Computed values

tetragonal LaIrGe$_{2}$Sn (#107)
functional: r2SCAN-L
unit cell volume (10 atoms): 219.6 Å³

HgSnCl6 (R-3)
functional: TM
unit cell volume (hexagonal axes, Z = 3): 593.2 Å³
volume per atom: 24.72 Å³

monoclinic Ag$_{3}$Cd$_{2}$PuO$_{6}$ (#12)
functional: r2SCAN+U
unit cell volume: 381.6 Å³
number of atoms in the cell: 24

trigonal NaGdMnF$_{6}$ (#143)
functional: GGA-PBE
unit cell volume (Z = 1): 113.2 Å³

Hf3Ti3Ge2Si (P-62m)
functional: PET-OMat-S (machine-learned potential)
unit cell volume: 159.0 Å³
number of atoms in the cell: 9

monoclinic Ca$_{2}$Si$_{2}$AsP$_{2}$Br$_{3}$ (#8)
functional: PET-OMat-S (machine-learned potential)
unit cell volume: 546.7 Å³
number of formula units Z: 2
volume per atom: 27.34 Å³

monoclinic Ag$_{2}$CdGeS$_{3}$Te (#8)
functional: r²SCAN
unit cell volume: 398.3 Å³
number of formula units Z: 2
volume per atom: 24.89 Å³

tetragonal La$_{2}$Ag$_{3}$AuGa$_{4}$ (#115)
functional: r²SCAN
unit cell volume: 210.8 Å³
number of formula units Z: 1
volume per atom: 21.08 Å³

tetragonal RbAu$_{4}$Ga$_{4}$ (#87)
functional: r²SCAN
unit cell volume: 388.1 Å³
number of formula units Z: 2

hexagonal WMoN$_{2}$Br$_{2}$ (#187)
functional: GGA-PBE
unit cell volume: 91.43 Å³
number of formula units Z: 1

cubic BaSb (#225)
functional: PET-MAD-S 1.6 (machine-learned potential)
unit cell volume (Z = 4): 351.6 Å³

orthorhombic In$_{4}$AlB$_{3}$Sb$_{4}$As$_{4}$ (#44)
functional: GGA-PBE
unit cell volume: 804.2 Å³
number of formula units Z: 2
volume per atom: 25.13 Å³

orthorhombic TaTi$_{3}$Co$_{12}$ (#71)
functional: GGA-PBEsol
unit cell volume: 365.8 Å³
number of formula units Z: 2
volume per atom: 11.43 Å³

r-BN
functional: rev-vdW-DF2
unit cell volume (hexagonal axes, 6 atoms): 53.19 Å³
volume per atom: 8.865 Å³

monoclinic Pd$_{3}$PtTe$_{6}$ (#8)
functional: PET-OMat-S (machine-learned potential)
unit cell volume (Z = 2): 493.2 Å³
volume per atom: 24.66 Å³

tetragonal ordered AlAs$_{0.875}$Sb$_{0.125}$ (#115)
functional: PET-OMat-S+D3(BJ) (machine-learned potential)
unit cell volume (16 atoms): 376.2 Å³